Simulation summary

We ran r2SCAN meta-GGA on Ga5Ti4Zn (P4/m) and found that its unit cell volume is 153.3 Å³ and its number of atoms in the cell is 10.
When high-pressure clinoenstatite (MgO3Si) (C2/c) is calculated with r2SCAN meta-GGA, the unit cell volume is 403.6 Å³ and the number of formula units Z is 8.
When BaHgO2 (R-3m) is calculated with GGA-PBEsol, the unit cell volume (hexagonal axes) is 280.2 Å³, the number of formula units Z is 3 and the volume per atom is 23.35 Å³.
When Ir2MnSn (Cmmm) is calculated with r2SCAN meta-GGA, the unit cell volume is 124.2 Å³ and the number of atoms in the cell is 8.